## MoCrNiRh [Pmmm]
DFT-r2SCAN results
reflectance (450 nm): 67 %
reflectance (550 nm): 66 %
reflectance (633 nm): 65 %
reflectance (650 nm): 65 %

## La3Cu2Zn [Cmmm]
DFT-r2SCAN results
reflectance (450 nm): 55 %
reflectance (550 nm): 56 %
reflectance (633 nm): 55 %
reflectance (650 nm): 54 %

## ordered Ca2Mg0.5Zn2.5 [P4/mmm]
DFT-r2SCAN results
reflectance (450 nm): 63 %
reflectance (550 nm): 58 %
reflectance (633 nm): 62 %
reflectance (650 nm): 65 %

## LaMg2AuGe [I4mm]
DFT-r2SCAN results
reflectance (450 nm): 55 %
reflectance (550 nm): 56 %
reflectance (633 nm): 61 %
reflectance (650 nm): 61 %

## NaZr2AsTe2 [R-3m]
r²SCAN+rVV10 results
reflectance (450 nm): 33 %
reflectance (550 nm): 33 %
reflectance (633 nm): 33 %
reflectance (650 nm): 31 %

## C15 NpOs2
DFT-r2SCAN results
reflectance (450 nm): 59 %
reflectance (550 nm): 63 %
reflectance (633 nm): 66 %
reflectance (650 nm): 66 %

## La2Pt6Si [C2/m]
DFT-r2SCAN results
reflectance (450 nm): 50 %
reflectance (550 nm): 55 %
reflectance (633 nm): 59 %
reflectance (650 nm): 59 %

## Ir3Te2Se4 [C2/m]
DFT-r2SCAN results
reflectance (450 nm): 50 %
reflectance (550 nm): 49 %
reflectance (633 nm): 47 %
reflectance (650 nm): 47 %

## Ca2TiIr4Si3 [P-4m2]
DFT-r2SCAN results
reflectance (450 nm): 43 %
reflectance (550 nm): 49 %
reflectance (633 nm): 51 %
reflectance (650 nm): 50 %

## Sr2Ag2In3 [C2/m]
DFT-r2SCAN results
reflectance (450 nm): 58 %
reflectance (550 nm): 63 %
reflectance (633 nm): 66 %
reflectance (650 nm): 66 %

## HfZrSi [Fmmm]
DFT-r2SCAN results
reflectance (450 nm): 48 %
reflectance (550 nm): 49 %
reflectance (633 nm): 51 %
reflectance (650 nm): 51 %

## Y4Cu3Ga [R-3m]
DFT-r2SCAN results
reflectance (450 nm): 41 %
reflectance (550 nm): 42 %
reflectance (633 nm): 45 %
reflectance (650 nm): 46 %

## Sc2Pt9Ge [P4/mmm]
DFT-r2SCAN results
reflectance (450 nm): 61 %
reflectance (550 nm): 58 %
reflectance (633 nm): 55 %
reflectance (650 nm): 55 %

## Sc6AuP2Se3 [C2/m]
DFT-r2SCAN results
reflectance (450 nm): 30 %
reflectance (550 nm): 27 %
reflectance (633 nm): 32 %
reflectance (650 nm): 34 %

## CaPd2In2 [P4/nmm]
DFT-r2SCAN results
reflectance (450 nm): 53 %
reflectance (550 nm): 72 %
reflectance (633 nm): 72 %
reflectance (650 nm): 72 %

## ZrCoNiSn [F-43m]
DFT-r2SCAN results
reflectance (450 nm): 46 %
reflectance (550 nm): 43 %
reflectance (633 nm): 44 %
reflectance (650 nm): 45 %

## Ca2Pd6Ge [C2/m]
DFT-r2SCAN results
reflectance (450 nm): 51 %
reflectance (550 nm): 54 %
reflectance (633 nm): 57 %
reflectance (650 nm): 58 %

## Nb5Sn2Ge [I4/mcm]
DFT-r2SCAN results
reflectance (450 nm): 49 %
reflectance (550 nm): 52 %
reflectance (633 nm): 55 %
reflectance (650 nm): 55 %

## BaRh2Bi2 [P2_1/m]
r²SCAN+rVV10 results
reflectance (450 nm): 36 %
reflectance (550 nm): 49 %
reflectance (633 nm): 54 %
reflectance (650 nm): 55 %

## TiNi12Ge3 [P4/mmm]
DFT-r2SCAN results
reflectance (450 nm): 59 %
reflectance (550 nm): 63 %
reflectance (633 nm): 69 %
reflectance (650 nm): 69 %

## Y2CuAuGe2 [P3m1]
DFT-r2SCAN results
reflectance (450 nm): 54 %
reflectance (550 nm): 61 %
reflectance (633 nm): 64 %
reflectance (650 nm): 63 %

## Zr3PN [Cmcm]
DFT-r2SCAN results
reflectance (450 nm): 49 %
reflectance (550 nm): 54 %
reflectance (633 nm): 55 %
reflectance (650 nm): 56 %

## HoNi4B [P6/mmm]
DFT-r2SCAN results
reflectance (450 nm): 58 %
reflectance (550 nm): 62 %
reflectance (633 nm): 63 %
reflectance (650 nm): 62 %

## Ni2Au2In [Imma]
DFT-r2SCAN results
reflectance (450 nm): 51 %
reflectance (550 nm): 53 %
reflectance (633 nm): 56 %
reflectance (650 nm): 57 %